| Formula | Space group | Method | E_form [eV/atom] |
|---|---|---|---|
| trigonal YZrTe₂ | P3̄m1 | r2SCAN+rVV10 | -1.2 |
| tetragonal Hf₅NiRu₄ | P4/mmm | DFT-r2SCAN | -0.8 |
| Ga2Si2O7 | P-1 | DFT-r2SCAN | -2.6 |
| trigonal InMoS₃ | P312 | rev-vdW-DF2 | -0.8 |